Simulation summary

Crystal & Symmetry & Theory & Remark & Result \\
\hline
Ag1 Ga1 Mg1 Se3 & Cm & hybrid DFT (HSE06) & - & net moment m per formula unit 0.00 Bohr magnetons \\
Ir1 Sr2 & P$\bar{3}$m1 & optB86b-vdW & - & magnetic moment 0.00 μB/formula unit \\
Na2FeTeO6 & P21/c & DFT (r2SCAN) & - & net moment 0.00 μB/formula unit \\
IrNi3 & C2/m & rMS-RPBEl & - & net moment 2.24 μB/formula unit \\
Co1 Cu2 S4 Sn1 & Fmm2 & DFT (LDA) & - & net moment m per formula unit 0.00 Bohr magnetons \\
Ir2 Tc1 & Cmcm & DFT (r2SCAN) & - & total magnetic moment 0.00 μB per formula unit \\
F6 Mo1 Nb1 & P4/mmm & r2SCAN+U & the magnetic order is undecided & total magnetic moment per formula unit 0.00 μB \\
Ge3 Mn2 Zr3 & Cmcm & DFT (r2SCAN) & - & net magnetic moment 0.00 μB/formula unit \\